We ran r2SCAN on orthorhombic Ti$_4$AlC$_2$ in #63 and found that its ΔE$_f$ is -0.7 eV/atom.
We ran r2SCAN on tetragonal SrPd$_4$Ag$_2$ in #139 and found that its ΔE$_f$ is -0.3 eV/atom.
We ran r2SCAN+rVV10 on monoclinic C$_{10}$H$_{10}$B$_2$N$_4$ in #11 and found that its ΔE$_f$ is 0.1 eV/atom.
When Ni2InSe2S in Cc is calculated with r2SCAN, the ΔE$_f$ is -0.4 eV/atom.